First-principles data

According to DFT-r2SCAN, HfNi9Sn2 in P4/mmm has an elastic shear modulus of 89.9 GPa, a Young's modulus of 233 GPa, a Poisson's ratio of 0.30, a density of 10.4 g/cm³, an incompressibility K of 191 GPa and a universal anisotropy index A^U of 0.47.

At the DFT-r2SCAN level, Rb2GeTeO6 in Fm-3m shows a mean atomic volume of 12.2 Å³/atom.

According to DFT-r2SCAN, TiPtGa2 in Cmcm has an imaginary dielectric function ε2 (interband only) at 3 eV of 18 and an imaginary dielectric function ε2 (interband only) at 5 eV of 9.2.

At the DFT-r2SCAN level, ScGeSbO6 in P42nm (at 600 K) shows a phonon frequency below which 50% of the heat is carried for a grain size of 100 nm of 116 cm^-1 and a phonon frequency below which 90% of the heat is carried for a grain size of 100 nm of 308 cm^-1.